DFT results

Compound	Space group	System	Functional	Remark	Result
hexagonal Li3P	P63/mmc	self-trapped hole	r²SCAN	no self-trapped carrier was found	stabilisation energy of the self-trapped state 0.00 eV
wurtz-stannite CZSiS	-	self-trapped hole polaron	r²SCAN	no self-trapped carrier was found	stabilisation energy of the self-trapped state 0.00 eV
Au2O(SeO3)2	Pba2	self-trapped hole polaron	r2SCAN+rVV10	-	stabilisation energy of the self-trapped state 0.26 eV; height of the level above the top of the valence band 0.57 eV; lattice distortion energy 0.31 eV; hopping energy barrier E_hop 0.09 eV
β-barium aluminum pentafluoride	-	electron trapped by its own lattice distortion	r²SCAN	-	stabilisation energy of the self-trapped state 0.78 eV; Ec − Et 4.89 eV; lattice distortion energy 4.11 eV